## Y2Ni3PdAs4 in P-4m2
r²SCAN results
mean Bader charge (Y): 1.78 e
mean Bader charge (Ni): -0.19 e
mean Bader charge (Pd): -0.51 e
mean Bader charge (As): -0.62 e

## Ca4Se3S in P2/c, monoclinic
r²SCAN+rVV10 results
mean Bader charge (Ca): 1.50 e
mean Bader charge (Se): -1.49 e
mean Bader charge (S): -1.53 e